r2SCAN gives CaGa on amorphous HfO2 (remark: a learned potential made the glass; this method failed a lab check: effective work function on HfO₂) an effective work function of 3.26 eV. r²SCAN+rVV10 gives 119Sn Mössbauer spectroscopy of monoclinic SnZnSbP in Cc, #9 an isomer shift against CaSnO3 or SnO2 (Sn) of 1.82 mm/s, a quadrupole splitting (Sn) of 0.16 mm/s, a field gradient Vzz (Sn) of -1.83 ×10²¹ V/m² and a field gradient's asymmetry (Sn) of 0.66. PBEsol gives Ti5AlSb2 in C2/c a density of states within about 0.4 eV of the Fermi level of 0.942 states/eV per atom. r2SCAN predicts that NaBiF6 in R-3 has a formation energy of -2.34 eV per atom.